[PBEsol+DMFT] Pd2V (Immm): coefficient of the T-linear term in the electronic heat capacity = 8.802 mJ/(mol K²)
[r2SCAN] Ni2MgY6 (Immm): E_hull = 15 meV per atom, cohesive energy E_c = 4.16 eV/atom, electronic DOS g(E_F) = 1.07 per eV per atom, bare Sommerfeld coefficient = 22.68 mJ/(mol K²), calculated density = 4.81 g/cm^3
[PBEsol+DMFT] In4TiZr3Sc4 (C2/m): coefficient of the T-linear term in the electronic heat capacity = 65.32 mJ/(mol K²)
[r2SCAN] AlPd5Hf (P4/mmm): E_hull = 43 meV per atom, cohesive energy E_c = 5.17 eV/atom, electronic DOS g(E_F) = 0.17 per eV per atom, bare Sommerfeld coefficient = 2.87 mJ/(mol K²), calculated density = 11.01 g/cm^3, SOC-corrected formation energy = -0.813 eV/atom
[r2SCAN] RhIrIn2 (P4/mmm): E_hull = 52 meV per atom, cohesive energy E_c = 4.67 eV/atom, electronic DOS g(E_F) = 0.43 per eV per atom, bare Sommerfeld coefficient = 4.04 mJ/(mol K²), calculated density = 13.12 g/cm^3, SOC-corrected formation energy = -0.316 eV/atom
[PBEsol+DMFT] PtCo2Ni (P4/mmm): coefficient of the T-linear term in the electronic heat capacity = 117.36 mJ/(mol K²)
[PBEsol+DMFT] NiAs-type TiSe: coefficient of the T-linear term in the electronic heat capacity = 5.022 mJ/(mol K²)
[r2SCAN] AgPd3Mg2 (P-3m1): E_hull = 1 meV per atom, cohesive energy E_c = 3.64 eV/atom, electronic DOS g(E_F) = 0.29 per eV per atom, bare Sommerfeld coefficient = 4.14 mJ/(mol K²), calculated density = 8.37 g/cm^3
[r2SCAN+rVV10] Bi2PdBa (Cmmm): E_hull = 49 meV per atom, cohesive energy E_c = 3.65 eV/atom, electronic DOS g(E_F) = 0.17 per eV per atom, bare Sommerfeld coefficient = 1.56 mJ/(mol K²), calculated density = 8.98 g/cm^3, SOC-corrected formation energy = -0.690 eV/atom
[r2SCAN] beta-Li2TiO3 (C2/c): constant-volume heat capacity (Cv, 50 K) = 7.2 J/(mol K), constant-volume heat capacity (Cv, 100 K) = 32.4 J/(mol K), constant-volume heat capacity (Cv, 200 K) = 83.4 J/(mol K), constant-volume heat capacity (Cv, 298 K) = 111.0 J/(mol K), constant-volume heat capacity (Cv, 600 K) = 138.0 J/(mol K), constant-volume heat capacity (Cv, 1000 K) = 145.2 J/(mol K) [measured: heat capacity = 26.54 cal/(mol K) (298 K)]
[PBEsol+DMFT] ZrNi2 (I4/mmm): coefficient of the T-linear term in the electronic heat capacity = 6.726 mJ/(mol K²)
[r2SCAN] AuPtPd (C2/m): E_hull = 54 meV per atom, cohesive energy E_c = 4.42 eV/atom, electronic DOS g(E_F) = 0.91 per eV per atom, bare Sommerfeld coefficient = 6.45 mJ/(mol K²), calculated density = 17.39 g/cm^3, SOC-corrected formation energy = -0.033 eV/atom
[r2SCAN+rVV10, harmonic, at constant volume] Si2Se (Cmcm): C_V(298 K) from r2SCAN harmonic phonons = 62.7 J/(mol K)
[r2SCAN+rVV10] Ba2GeSe4 (P21/m): vib. entropy (50 K) = 57.4 J/(mol K), vib. entropy (100 K) = 133.7 J/(mol K), vib. entropy (200 K) = 236.6 J/(mol K), vib. entropy (298 K) = 302.4 J/(mol K), vib. entropy (600 K) = 422.1 J/(mol K), vib. entropy (1000 K) = 511.0 J/(mol K)
[PBEsol+DMFT] AlPd3 (Pm-3m): coefficient of the T-linear term in the electronic heat capacity = 6.184 mJ/(mol K²)
[r2SCAN] GaPd2CaGe (P4/nmm): E_hull = 26 meV per atom, cohesive energy E_c = 4.15 eV/atom, electronic DOS g(E_F) = 0.52 per eV per atom, bare Sommerfeld coefficient = 6.10 mJ/(mol K²), calculated density = 7.01 g/cm^3